{"formula": "CaIn2O4", "sg": "Fd-3m", "case": "F(O), in the growth environment that most promotes this defect", "xc": "r2SCAN with HSE06 band edges", "E_f(q = +1, EF = E_VBM) [eV]": -2.08, "E_f(q = 0, EF = E_VBM) [eV]": 1.43}
{"formula": "Be2Si2AsP3", "sg": "C2", "case": "C on As's site, in the growth that favours it most", "xc": "r2SCAN with HSE06 band edges", "E_f(q = 0, EF = E_VBM) [eV]": 2.47, "E_f(q = -1, EF = E_VBM) [eV]": 2.53}
{"formula": "CaTi2O4-type MgAl2O4", "case": "O(i), in the growth environment that most promotes this defect", "xc": "r2SCAN with HSE06 band edges", "remark": "further charges may be stable", "E_f(q = 0, EF = E_VBM) [eV]": 3.92, "E_f(q = -1, EF = E_VBM) [eV]": 8.19, "E_f(q = -2, EF = E_VBM) [eV]": 13.78}
{"formula": "BiTeI", "sg": "P2_1/m", "case": "Bi(Te), chemical potential limit: equilibrium with host decomposition phases", "xc": "r2SCAN+rVV10 with HSE06 band edges", "remark": "further charges may be stable", "E_f(q = +3, EF = E_VBM) [eV]": 0.09, "E_f(q = +2, EF = E_VBM) [eV]": 0.49, "E_f(q = +1, EF = E_VBM) [eV]": 0.74, "E_f(q = 0, EF = E_VBM) [eV]": 0.95, "E_f(q = -1, EF = E_VBM) [eV]": 1.56}
{"formula": "enargite-type Cu3PSe4", "case": "Cl(Se), 4b site (0.24, 0.66, 0.62), under growth conditions most favorable to the defect", "xc": "r2SCAN with HSE06 band edges", "E_f(q = -1, EF = E_VBM) [eV]": 1.36}
{"formula": "La3Mo4O16F", "sg": "P-1", "case": "V(O), 2i site at (0.45, 0.83, 0.0), under the growth conditions most favorable for the defect", "xc": "r2SCAN with HSE06 band edges", "remark": "further charges may be stable", "E_f(q = +2, EF = E_VBM) [eV]": -4.88, "E_f(q = +1, EF = E_VBM) [eV]": -1.48, "E_f(q = 0, EF = E_VBM) [eV]": 2.11}
{"formula": "Mg2ZnSeS2", "sg": "Cmc2_1", "case": "H(i), in the growth environment that most promotes this defect", "xc": "r2SCAN with HSE06 band edges", "E_f(q = +1, EF = E_VBM) [eV]": 0.03, "E_f(q = 0, EF = E_VBM) [eV]": 2.87, "E_f(q = -1, EF = E_VBM) [eV]": 4.42}
{"formula": "Mg2Ge3O8", "sg": "C2/m", "case": "Li on Mg's site, in the growth that favours it most", "xc": "r2SCAN with HSE06 band edges", "remark": "further charges may be stable", "E_f(q = +1, EF = E_VBM) [eV]": 2.07, "E_f(q = 0, EF = E_VBM) [eV]": 1.60, "E_f(q = -1, EF = E_VBM) [eV]": 3.26}
{"formula": "CaB4S7", "sg": "Pmn2_1", "case": "Cl(S), 4b site (0.12, 0.33, 0.47), under growth conditions most favorable to the defect", "xc": "r2SCAN with HSE06 band edges", "E_f(q = +1, EF = E_VBM) [eV]": -0.07, "E_f(q = 0, EF = E_VBM) [eV]": 2.62, "E_f(q = -1, EF = E_VBM) [eV]": 5.61}
{"formula": "Na8GeAs4", "sg": "Fd-3m", "case": "Nd(Na), 16c site at fractional coordinates (0, 0, 0), growth optimized for forming this defect", "xc": "r2SCAN with HSE06 band edges", "remark": "further charges may be stable", "E_f(q = +2, EF = E_VBM) [eV]": -0.35}
{"formula": "Ca2Al2Sn2O9", "sg": "Pbcn", "case": "Sn(Ca), in the growth environment that most promotes this defect", "xc": "r2SCAN with HSE06 band edges", "remark": "further charges may be stable", "E_f(q = +2, EF = E_VBM) [eV]": -4.73, "E_f(q = +1, EF = E_VBM) [eV]": -1.64, "E_f(q = 0, EF = E_VBM) [eV]": 1.32}
{"formula": "chalcopyrite ZnGeAs2", "case": "V(As), in the growth environment that most promotes this defect", "xc": "r2SCAN with HSE06 band edges", "remark": "further charges may be stable", "E_f(q = 0, EF = E_VBM) [eV]": 2.00, "E_f(q = -1, EF = E_VBM) [eV]": 2.26}
{"formula": "KInBr4", "sg": "Pnna", "case": "H(i), in the growth environment that most promotes this defect", "xc": "r2SCAN+rVV10 with HSE06 band edges", "E_f(q = +1, EF = E_VBM) [eV]": -0.56, "E_f(q = 0, EF = E_VBM) [eV]": 2.67, "E_f(q = -1, EF = E_VBM) [eV]": 4.74}
{"formula": "AlN", "sg": "P4_2/mnm", "case": "S(N), in the growth environment that most promotes this defect", "xc": "r2SCAN with HSE06 band edges", "remark": "further charges may be stable", "E_f(q = +1, EF = E_VBM) [eV]": -1.45, "E_f(q = -1, EF = E_VBM) [eV]": 8.96}
{"formula": "Zn3(AsO4)2", "sg": "P2_1/c", "case": "Co(Zn), Wyck. 2a, frac. coords. 0 0 0, most defect-favoring growth limit", "xc": "r2SCAN with HSE06 band edges", "remark": "further charges may be stable", "E_f(q = +1, EF = E_VBM) [eV]": -1.49, "E_f(q = -1, EF = E_VBM) [eV]": 5.36}
{"formula": "Ba2LaAg5S6", "sg": "C2/m", "case": "Ba(Ag), 4i site at (0.36, 0, 0.04), under the growth conditions most favorable for the defect", "xc": "r2SCAN with HSE06 band edges", "E_f(q = +1, EF = E_VBM) [eV]": -0.09, "E_f(q = 0, EF = E_VBM) [eV]": 2.12}